Calculations on SrMnO2Cl (Cmcm) with r2SCAN+U yield an electron DOS effective mass of 11 m0, a N_c at 300 K of 8.6e+20 cm⁻³, a separation between the lowest conduction band and the next one of the same spin of 0.00 eV, a m_h of 5.2 m0, a hole DOS mass m_dh of 15 m0 and a VB effective density of states at 300 K of 1.4e+21 cm⁻³.

With r2SCAN, we obtain for Ca2Au2InGa3 (Cm) (remark: metallic, and in good metals electrons carry most of the heat) a B/G of 1.73, a longitudinal sound velocity v_L of 3.96 km s⁻¹, a transverse elastic wave velocity v_t of 2.26 km s⁻¹, an average sound velocity of 2.52 km s⁻¹, a characteristic Debye temperature Θ of 273 K and a theoretical minimum κ_L of 0.63 W/(m K).

Calculations on FeRh (100) on top of Rb2P3 (111) with r2SCAN+rVV10 (remark: this method failed a lab check: work of separation) yield an ideal work of separation (W_sep) of 1.82 J/m^2.

When Mn2O3 (phase not stated) is measured, the bulk modulus is 169.1 GPa. With r2SCAN+U, we obtain for Mn2O3 (Pbca) a bulk modulus B of 175 GPa.

Calculations on diffusion of oxygen-site chlorine via oxygen vacancies in bixbyite scandium oxide (Ia-3) (3+ charge state) with r2SCAN yield a migration barrier in all three dimensions of 2.08 eV and a highest saddle-point energy for solute jumps of 2.08 eV.

With r2SCAN+U, we obtain for Cu2FeF9 (P-3m1) a band gap pressure coefficient of 19.4 meV/GPa, a calculated band gap volume deformation potential of -2.25 eV, a calculated a_V (lowest direct gap) of -2.26 eV, a d(log moment)/d(log volume) of 0.09 and a K of 116 GPa.

With r2SCAN with HSE06 band edges, we obtain for mercury on the zinc site (Hg(Zn)) in Hg2ZnS3 (Cmc21) (in the growth regime where the defect forms most readily) (remark: further charges may be stable) a formation energy with the Fermi level at midgap of 0.22 eV.

Calculations on Y2SnTe4 (Cm) (at a pressure of 2 GPa) with PBEsol yield a calculated band-gap energy of 0.3 eV.

With PBEsol, we obtain for neutral boron on the gallium site (B(Ga)) in Sc2Rh5GaB2 (P4/mbm) (40-site supercell) a DOS within ~0.4 eV of E_F of 0.314 states/eV per atom.

Calculations on chlorine (Cl) (Cmce) with r2SCAN+rVV10 shifted to the HSE06 gap yield a lowest photon energy with direct absorption coefficient α_dir ≥ 1 μm⁻¹ of 4.10 eV, a calculated excess of the optical onset over the energy gap of 0.30 eV, a lowest photon energy with direct absorption coefficient α_dir ≥ 10 μm⁻¹ of 4.25 eV, a direct absorption coefficient at 589 nm of 0.00 per μm and an ideal solar cell efficiency for a 0.5 μm thick absorber with direct absorption only of 0.0 %.

With r2SCAN+rVV10 with HSE06 band edges, we obtain for SiH on In2Se3-tet (remark: this method failed a lab check: barrier for holes) a hole barrier from In2Se3-tet into SiH of 0.0354 eV.

Calculations on ordered Mg0.25Hg0.75S (I-42m) with r2SCAN yield a calculated band-gap energy of 0.8 eV.

With r2SCAN, we obtain for MnAlP (Pnma) an avg. Bader charge (Mn) of 0.21 e, an avg. Bader charge (Al) of 1.62 e and an avg. Bader charge (P) of -1.83 e.

Calculations on Zr2FeCo6 (C2/m) with r2SCAN + SOC yield a spin magnetization of 1.06 T.

With AFQMC, we obtain for Cu3P (Pm-3m) an E_coh of 3.330 eV atom⁻¹.

Calculations on CaCu4Zn2 (I4/mmm) (at the lattice parameters of CaAg4Zn2) with HISS yield a calculated band-gap energy of 0.0 eV.